DFT results

Calculations on tetragonal WNbSi₄ [I4₁/amd, #141] with MACE-MPA-0 (machine-learned potential) yield a volume of the conventional unit cell (Z = 4) of 333.4 Å³ and a volume per atom of 13.89 Å³.
With PBE, we obtain for CsKNiF6 [F-43m] a volume of the conventional unit cell of 685.3 Å³ and a number of formula units Z of 4.
With PET-OMat-S (machine-learned potential), we obtain for Sr2MnVO6 [P4/mmm] a volume of the conventional unit cell of 120.3 Å³ and a number of atoms in the cell of 10.
Calculations on tetragonal palladous oxide with r2SCAN+rVV10 yield a volume of the conventional unit cell (Z = 2) of 49.44 Å³ and a volume per atom of 12.36 Å³.
With MACE-MPA-0+D3(BJ) (machine-learned potential), we obtain for sulvanite Cu₃VS₄ a volume of the conventional unit cell (8 atoms) of 150.8 Å³ and a volume per atom of 18.85 Å³.
With r2SCAN+rVV10, we obtain for cubic Li₂PtPb [F4̄3m, #216] a volume of the conventional unit cell (Z = 4) of 265.6 Å³.
Calculations on tetragonal Zn₄H₂SCl₄ [I4̄, #82] with HSE06 yield a volume of the conventional unit cell of 542.1 Å³, a number of atoms in the cell of 22 and a volume per atom of 24.64 Å³.
With SCAN+rVV10, we obtain for orthorhombic Mo₅Ru₃ [Cmmm, #65] a volume of the conventional unit cell (Z = 2) of 237.4 Å³.
With rev-vdW-DF2, we obtain for monoclinic FePSe₄ [C2/m, #12] a volume of the conventional unit cell of 239.9 Å³ and a number of formula units Z of 2.
Calculations on cubic YPdNiIn [F4̄3m, #216] with r2SCAN+rVV10 yield a volume of the conventional unit cell of 286.3 Å³ and a number of atoms in the cell of 16.
Calculations on β-YPS [C2/m, #12] with PBE yield a volume of the conventional unit cell of 293.1 Å³ and a number of atoms in the cell of 22.
With r2SCAN-L, we obtain for CdHg2S2Se [R3m] a volume of the conventional unit cell (hexagonal axes) of 496.4 Å³ and a number of atoms in the cell of 18.
Calculations on Sb2AsTe [R-3m] with r2SCAN+rVV10 yield a volume of the conventional unit cell (hexagonal axes, 12 atoms) of 328.1 Å³.
Calculations on MgCdZn2Si2O8 [Pm] with PBEsol yield a volume of the conventional unit cell of 133.1 Å³, a number of formula units Z of 1 and a volume per atom of 9.508 Å³.
Calculations on MgGe4O9 [C2] with MACE-MPA-0 (machine-learned potential) yield a volume of the conventional unit cell of 333.8 Å³, a number of atoms in the cell of 28 and a volume per atom of 11.92 Å³.
Calculations on cubic elemental tantalum [Pm3̄n, #223] with r²SCAN yield a volume of the conventional unit cell (8 atoms) of 148.5 Å³.
Calculations on cubic Ba₂FeUO₆ [Fm3̄m, #225] with r2SCAN+U yield a volume of the conventional unit cell (Z = 4) of 588.8 Å³.
With PBEsol, we obtain for WHf5Cr2N8 [Cm] (remark: not the ground state) a volume of the conventional unit cell (Z = 2) of 342.4 Å³.
Calculations on ScIn2Ga2N5 [Cm] with HSE06 yield a volume of the conventional unit cell of 270.0 Å³, a number of formula units Z of 2 and a volume per atom of 13.50 Å³.
Calculations on tetragonal Li₂SrTiO₄ [I4̄2m, #121] with BEEF-vdW yield a volume of the conventional unit cell (16 atoms) of 200.2 Å³.
Calculations on tetragonal MgLaGe₂ [P4/mmm, #123] with r²SCAN yield a volume of the conventional unit cell of 91.85 Å³ and a number of formula units Z of 1.
With SCAN, we obtain for CaYNO [P4/mmm] a volume of the conventional unit cell (Z = 1) of 57.03 Å³.
Calculations on orthorhombic AgGaSTe [Aem2, #39] with PBEsol yield a volume of the conventional unit cell of 812.0 Å³ and a number of formula units Z of 8.
With PET-OMat-S (machine-learned potential), we obtain for monoclinic Ge₂Si₇C₃ [Cm, #8] a volume of the conventional unit cell (24 atoms) of 367.3 Å³ and a volume per atom of 15.30 Å³.